Calculated properties

CsNaTe (space group P4/nmm) by HSE06+D3 -> cell volume V 222.9 Å³, number of atoms in the cell 6, volume per atom 37.15 Å³
Al5SrZn2 (space group Immm, orthorhombic) by DFT-PBEsol -> cell volume V (16 atoms) 301.8 Å³
selenium disulphide (space group P6_3/mmc, hexagonal) by rev-vdW-DF2 -> cell volume V (Z = 2) 125.5 Å³
AlNi4Si3 (space group P-6m2, hexagonal) by DFT-r2SCAN -> cell volume V (Z = 1) 94.00 Å³
ordered W0.5Mo0.5Co3 (space group P-6m2, hexagonal) by MACE-MPA-0 (machine-learned potential) -> cell volume V (8 atoms) 92.60 Å³
fluorite-type CoSi2 (space group Fm-3m) by SevenNet-l3i5 (machine-learned potential) -> cell volume V 154.6 Å³, number of formula units Z 4, volume per atom 12.88 Å³
Ba3Y (space group Cmmm, orthorhombic) by DFT-r2SCAN -> cell volume V (8 atoms) 421.7 Å³, volume per atom 52.71 Å³
AsGaInP (space group P3m1, trigonal) by PBE+D3(BJ) -> cell volume V 96.88 Å³, number of atoms in the cell 4, volume per atom 24.22 Å³